Calculated properties

Vacancy-assisted diffusion of substitutional Sn on In sites in In₂O₃ (bixbyite, charge state -2) was studied in r2SCAN (remark: this method missed its lab check), where its migration energy Em for 3D transport equals 2.75 eV.
B migration by the interstitial mechanism in AlAs (space group F-43m) (zinc-blende, charge +1) was studied in r2SCAN, where its migration barrier for 3D percolation equals 0.33 eV.